With HSE06, we obtain for NaFr2As (space group #194) a calculated band gap Eg of 0.35 eV.